monoclinic NpK₂O₂Br₄ [C2/m] was studied in r2SCAN+U, where its formation energy per atom equals -2.07 eV atom⁻¹.
AgSb2Sn [P4mm] was studied in r²SCAN, where its formation energy per atom equals 0.31 eV atom⁻¹.
Within r²SCAN, tetragonal Ac₄LaN₅ [I4] is found to have a formation energy per atom of -1.35 eV atom⁻¹.
Within r²SCAN, rhombohedral InBiO₃ [R3c] is found to have a formation energy per atom of -1.54 eV atom⁻¹.
Within AM05+SOC, trigonal AlRhW [P3₁12] (remark: doubtful: it includes the strain energy of another functional's geometry) is found to have a formation energy per atom of -0.22 eV atom⁻¹.
trigonal Sn₃HfS₆Se₂ [P3m1] was studied in MACE-MPA-0 (machine-learned potential) (remark: doubtful: it includes the strain energy of another functional's geometry), where its formation energy per atom equals -0.66 eV atom⁻¹.
Within rMS-RPBEl, rhombohedral BiK₂LiCl₆ [R3] is found to have a formation energy per atom of -1.50 eV atom⁻¹.
tetragonal PdCeAsO [P4/nmm] was studied in r²SCAN, where its formation energy per atom equals -2.04 eV atom⁻¹.
tetragonal RuW₂B₂ [P4/mbm] was studied in SevenNet-0 (machine-learned potential), where its formation energy per atom equals -0.36 eV atom⁻¹.
orthorhombic SnSr₂S₄ [Ama2] was studied in r2SCAN+SOC, where its formation energy per atom equals -1.65 eV atom⁻¹.
Within PET-OMat-S (machine-learned potential), rhombohedral Al₃Cu₃Rh [R3m] is found to have a formation energy per atom of -0.26 eV atom⁻¹.
defect chalcopyrite Al₂HgSe₄ [I4̄] was studied in r2SCAN+rVV10, where its formation energy per atom equals -0.81 eV atom⁻¹.
Within r2SCAN+U+rVV10, cubic MnNa₆Br₆Cl₂ [Fm3̄m] is found to have a formation energy per atom of -1.76 eV atom⁻¹.
Cu2MgCr4S8 [R-3m] was studied in r²SCAN, where its formation energy per atom equals -0.99 eV atom⁻¹.
Within r2SCAN+D3(BJ), monoclinic C₂₈F₁₄O₆ [P2₁/c] (remark: doubtful: it includes the strain energy of another functional's geometry) is found to have a formation energy per atom of -0.73 eV atom⁻¹.
rhombohedral Fr₂GeTe₃O₁₂ [R3̄m] was studied in r²SCAN, where its formation energy per atom equals -1.40 eV atom⁻¹.